Simulation summary

When Pt₆InGe in No. 123 is calculated with r2SCAN (remark: metallic, and in good metals electrons carry most of the heat), the bulk modulus divided by modulus of rigidity is 3.57, the speed of sound (longitudinal) is 4.15 km/s, the shear wave velocity is 1.87 km/s, the average speed of sound is 2.11 km/s, the TD is 251 K and the theoretical minimum κL is 0.70 W/m·K. We ran r²SCAN+rVV10 on Cs₂Se₂O₅ in No. 8 and found that its bulk modulus divided by modulus of rigidity is 2.07, its speed of sound (longitudinal) is 3.01 km/s, its shear wave velocity is 1.63 km/s, its average speed of sound is 1.82 km/s, its TD is 197 K and its theoretical minimum κL is 0.46 W/m·K. When AgPdInO₄ in No. 74 is calculated with r2SCAN, the bulk modulus divided by modulus of rigidity is 3.96, the speed of sound (longitudinal) is 5.07 km/s, the shear wave velocity is 2.20 km/s, the average speed of sound is 2.49 km/s, the TD is 314 K and the theoretical minimum κL is 0.94 W/m·K. When BiNb₃(PO₄)₆ in No. 146 is calculated with r2SCAN, the bulk modulus divided by modulus of rigidity is 1.69, the speed of sound (longitudinal) is 5.32 km/s, the shear wave velocity is 3.06 km/s, the average speed of sound is 3.40 km/s, the TD is 413 K and the theoretical minimum κL is 1.1 W/m·K. We ran r2SCAN on Fe₃CoAs₄ in No. 6 (remark: metallic, and in good metals electrons carry most of the heat) and found that its bulk modulus divided by modulus of rigidity is 1.16, its speed of sound (longitudinal) is 5.08 km/s, its shear wave velocity is 3.22 km/s, its average speed of sound is 3.54 km/s, its TD is 438 K and its theoretical minimum κL is 1.1 W/m·K. We ran r²SCAN+U on FeNbO₄ in No. 30 and found that its bulk modulus divided by modulus of rigidity is 2.50, its speed of sound (longitudinal) is 7.40 km/s, its shear wave velocity is 3.78 km/s, its average speed of sound is 4.23 km/s, its TD is 567 K and its theoretical minimum κL is 1.7 W/m·K. When Nb2TeS3 in Pm is calculated with r²SCAN+rVV10, the bulk modulus divided by modulus of rigidity is 1.55, the speed of sound (longitudinal) is 3.90 km/s, the shear wave velocity is 2.30 km/s, the average speed of sound is 2.55 km/s, the TD is 271 K and the theoretical minimum κL is 0.61 W/m·K. We ran r2SCAN on Sr₂Zn₅Si₃ in No. 99 (remark: metallic, and in good metals electrons carry most of the heat) and found that its bulk modulus divided by modulus of rigidity is 1.39, its speed of sound (longitudinal) is 5.17 km/s, its shear wave velocity is 3.13 km/s, its average speed of sound is 3.46 km/s, its TD is 386 K and its theoretical minimum κL is 0.89 W/m·K. When NiSO3·6H2O in R3 is calculated with r²SCAN+U+rVV10, the bulk modulus divided by modulus of rigidity is 3.67, the speed of sound (longitudinal) is 5.10 km/s, the shear wave velocity is 2.28 km/s, the average speed of sound is 2.57 km/s, the TD is 374 K and the theoretical minimum κL is 1.3 W/m·K. When TiPt₂Au in No. 59 is calculated with r2SCAN (remark: metallic, and in good metals electrons carry most of the heat), the bulk modulus divided by modulus of rigidity is 3.01, the speed of sound (longitudinal) is 4.37 km/s, the shear wave velocity is 2.10 km/s, the average speed of sound is 2.36 km/s, the TD is 281 K and the theoretical minimum κL is 0.76 W/m·K. When C9H10BF3N3P in P21 is calculated with r²SCAN+rVV10, the bulk modulus divided by modulus of rigidity is 2.60, the speed of sound (longitudinal) is 3.50 km/s, the shear wave velocity is 1.77 km/s, the average speed of sound is 1.98 km/s, the TD is 273 K and the theoretical minimum κL is 0.84 W/m·K.